Simulation summary

formula & space group & theory & near-Fermi-level density of states (DOS, window half-width ≈ 0.2 eV) [states/eV per atom] & mean Fermi velocity ⟨v$_F$⟩ [10⁵ m/s] & Drude ħω_p (rms average over x, y and z) [eV] & unscreened plasma energy in the basal plane [eV] & direction-averaged ρλ [10⁻¹⁶ Ω m²] & in-plane ρλ product [10⁻¹⁶ Ω m²] \\
\hline
tantalum vanadium germanide TaVGe & P3m1 & r²SCAN & 0.557 & 3.286 & 3.477 & 3.518 & 16.35 & 15.46 \\